DFT results

PtBiS (P213)
functional: PET-OMAD-S (machine-learned potential)
bulk modulus: 110 GPa

H6B8O15 (Pc, no. 7)
functional: r²SCAN+rVV10
bulk modulus: 102 GPa